Calculated properties

crystal & symmetry & functional & result \\
\hline
monoclinic Ba$_2$MgInSiGe & Cm & DFT-r2SCAN & unit cell volume 747.7 Å³; number of formula units Z 4 \\
trigonal AuNiPdGe & P3m1 & DFT-PBEsol & unit cell volume (Z = 1) 58.57 Å³ \\
Na2Sm3O(BO3)3 & Cm & DFT-r2SCAN & unit cell volume 466.9 Å³; number of formula units Z 2 \\
orthorhombic CaPd$_3$Au$_2$ & Cmmm & DFT-HSE06 & unit cell volume 229.6 Å³; number of atoms in the cell 12; volume per atom 19.14 Å³ \\
monoclinic NbW$_3$Co$_3$NiGe$_4$ & Pm & r²SCAN+rVV10 & unit cell volume 159.5 Å³; number of atoms in the cell 12 \\
tetragonal RbNa$_8$Hg$_4$ & I4/mmm & r²SCAN+rVV10 & unit cell volume (26 atoms) 769.3 Å³ \\
orthorhombic Rb$_2$Sn$_2$O$_3$ & Pmmn & DFT-r2SCAN & unit cell volume 326.1 Å³; number of formula units Z 2 \\
tetragonal In$_2$GaN$_3$ & I-4m2 & DFT-PBE & unit cell volume (12 atoms) 174.7 Å³; volume per atom 14.56 Å³ \\
monoclinic Mg$_2$Zn$_4$SSe$_2$Te$_3$ & Pm & DFT-PBEsol & unit cell volume 310.5 Å³; number of atoms in the cell 12; volume per atom 25.87 Å³ \\
cubic CaLu$_2$O$_4$ & Fd-3m & DFT-PBEsol & unit cell volume 825.7 Å³; number of formula units Z 8 \\
Ga2SeS & P-3m1 & r²SCAN+rVV10 & unit cell volume 184.4 Å³; number of atoms in the cell 8 \\
monoclinic K$_2$Li$_2$HfS$_4$ & C2/m & HISS & unit cell volume (18 atoms) 383.2 Å³ \\
tetragonal Pt$_4$Ag$_2$InGa & P4/mmm & DFT-PBEsol & unit cell volume 252.1 Å³; number of atoms in the cell 16 \\
wurtzite magnesium selenide & - & MACE-MPA-0+D3(BJ) (machine-learned potential) & unit cell volume (4 atoms) 104.4 Å³; volume per atom 26.09 Å³ \\
orthorhombic NaLiCaI$_4$ & Imma & r²SCAN+rVV10 & unit cell volume 1015 Å³; number of atoms in the cell 28 \\
rhombohedral VHfTaSe$_6$ & R3 & rev-vdW-DF2 & unit cell volume (hexagonal axes) 604.0 Å³; number of formula units Z 3 \\